Calculated properties

compound; space group; case; measured; method; result
Na2S; P42/mnm; -; Na2S (Fm-3m): density 1.856 g/cm³ (293 K), cohesive energy 204.7 kcal/mol, or 2.959 eV per atom; r²SCAN; "density 1.58 g/cm^3; E_compound − E_competing phases 106 meV per atom; E_coh per atom 2.87 eV/atom"
AlMo3; Pm-3m; -; -; PET-OMat-S (machine-learned potential); enthalpy of formation 0.06 eV/atom
GaIn5Te2Se4; P3m1; -; -; PET-OMAD-S+D3(BJ) (machine-learned potential); frequency of the lowest Γ-point optical mode (negative values denote imaginary frequencies) 13.01 1/cm
CdSrI4; C2/m; -; -; HSE06; calculated band gap 3.24 eV
VNaP2S6; Fdd2; -; -; r²SCAN; average volume per atom 23.8 A^3/atom
SnNi2Sr6; Immm; -; -; r²SCAN; "density 4.07 g/cm^3; E_coh per atom 2.75 eV/atom; density of states at the Fermi level 0.50 per eV per atom"
PtSnSe; Pca21; -; -; PBE; average volume per atom 21.5 A^3/atom
NiK2As2; Cmcm; -; -; PBE; "density 3.62 g/cm^3; E_coh per atom 2.75 eV/atom; density of states at the Fermi level 0.78 per eV per atom"
petedunnite (ZnCaSi2O6); C2/c; carriers: electrons; -; a calculation of masses (PBEsol's bands fitted to HSE06's, without spin-orbit coupling); "HSE06 conduction-band effective mass in the light-mass direction 0.41 m_0; effective mass m* of electrons along the axis of largest mass from the HSE06 hybrid functional 0.43 m_0; HSE06 electron DOS mass 0.41 m_0; assured HSE06 electron DOS effective mass 0.41 m_0; n-type Fermi surface complexity factor N_v*K* from HSE06 1.0; assured N_v*K* for electrons (HSE06) 1.0"
ordered Rb0.5K0.5Te; P-62m; -; -; HSE06; calculated minimum vertical gap between the valence and conduction bands 1.69 eV
BeCo6P4; P-6m2; -; -; r²SCAN; enthalpy of formation -0.47 eV/atom
AlB2-type TiB2; P6/mmm; +1.2% strain applied along the [1-100] axis; unstrained TiB2 (P6/mmm): resistivity 9 μΩ cm (298 K, probably sintered sample); PBEsol; bulk resistivity at room temperature 6.7 μΩ·cm
NeArAs4O6(010) slab; Cm; -; -; r2SCAN+rVV10; "surface ionization energy (IE) calculated with a semilocal XC functional 6.36 eV; CBM depth below vacuum (semi-local functional) 1.74 eV"
hexagonal close-packed Ru; -; O_{i}⁰, 36 atoms per supercell, pure elements as reference; -; PBE; E_form 2.09 eV
V6Si2B; P-62m; -; -; r²SCAN; average volume per atom 12.3 A^3/atom
Bi2CuLa; P4/nmm; -; -; r²SCAN; total magnetic moment per atom 0.00 μ_B/atom
CsCl2F; P4/mmm; -; -; r2SCAN+rVV10; "density 3.14 g/cm^3; E_coh per atom 2.69 eV/atom"
BaGe; Cmcm; -; -; r²SCAN; "solar absorptance α_s (flat surface) 60 %; plasmonic figure of merit −ε′/ε″ at 555 nm 0.00; optical reflectance for 555 nm light 40 %; visible light transmission (VLT) at 10 nm film thickness 33 %; polarization-dependent reflectance difference (555 nm) 18 points; ratio of the second-largest to the largest principal plasma energy 0.69"
K2Te; Fm-3m; -1% biaxial strain in the (001) plane; -; PBEsol; K_0 16 GPa
CsAsO2; Cc; -; -; r2SCAN+rVV10; average volume per atom 21.9 A^3/atom
InNaF2; R-3m; -; -; r²SCAN; enthalpy of formation -2.37 eV/atom
ZnCo2Ge; Fm-3m; -; -; r²SCAN; "density 9.22 g/cm^3; E_compound − E_competing phases 41 meV per atom; E_coh per atom 3.73 eV/atom; density of states at the Fermi level 0.34 per eV per atom"
MgInPTe; Pmn21; -; -; HSEsol; "calculated minimum vertical gap between the valence and conduction bands 1.88 eV; density 4.33 g/cm^3"
w-BN; P63mc; -; -; PBE; effective mass of electrons 0.42 m_0
SnIBr; Pnma; -; -; r2SCAN+rVV10; average volume per atom 34.2 A^3/atom
Th2CoN3; Immm; -; -; r²SCAN; "largest site-resolved magnetic moment 0.39 Bohr magnetons; magnetization 0.00 T; magnitude of the spin polarization at the Fermi level 0.0 %; E(lowest non-FM order) − E(FM) -7 meV per magnetic atom"
Li2PdH4; I4/mmm; -; -; r2SCAN+rVV10; "density 3.20 g/cm^3; E_compound − E_competing phases 24 meV per atom; E_coh per atom 2.77 eV/atom"
witherite (BaCO3); Pnma; -; -; PBE0; PBE0 band gap 7.05 eV
LiBa2(HF2)F4; Amm2; -; -; r2SCAN+rVV10; enthalpy of formation -3.51 eV/atom
BaMn2BiSb; Cmcm; -; -; r²SCAN; enthalpy of formation -0.65 eV/atom
NbTaSrLi2O7; I4mm; uniaxial ε_[001] = -3%, ε_⊥ = 0; -; PBEsol; "strain energy E_s 3.768 meV per atom; uniaxial normal stress (compression negative) -2.953 GPa"
NpRuB4; Pbam; -; -; r²SCAN; enthalpy of formation -0.60 eV/atom